{"compound": "Th4Mn6Ge4C3", "space_group": "Pmmm", "method": "DFT (r2SCAN)", "conventional cell volume (17 atoms) [Å³]": 302.6}
{"compound": "indium gallium phosphide (InGa2P3)", "space_group": "P3m1", "method": "DFT-PBEsol", "conventional cell volume [Å³]": 261.7, "number of atoms in the cell": 12}
{"compound": "Pd5Ag intermetallic", "space_group": "P4/mmm", "method": "DFT (r2SCAN)", "conventional cell volume [Å³]": 91.69, "number of atoms in the cell": 6}
{"compound": "Sn7C", "space_group": "Pmm2", "method": "DFT (r2SCAN)", "conventional cell volume (Z = 1) [Å³]": 236.8}
{"compound": "ZrCuPS", "space_group": "Pnma", "method": "DFT (r2SCAN)", "conventional cell volume [Å³]": 292.6, "number of atoms in the cell": 16}
{"compound": "cobalt chromium fluoride (CoCrF6)", "space_group": "P-1", "method": "r²SCAN+U", "conventional cell volume (Z = 1) [Å³]": 92.80, "volume per atom [Å³]": 11.60}
{"compound": "CrFePt2Cd2 intermetallic", "space_group": "R3m", "method": "DFT-PBE", "remark": "not the ground state", "conventional cell volume (hexagonal axes, 18 atoms) [Å³]": 360.1}
{"compound": "rocksalt hafnium nitride", "method": "revPBE+D3", "conventional cell volume [Å³]": 91.60, "number of atoms in the cell": 8}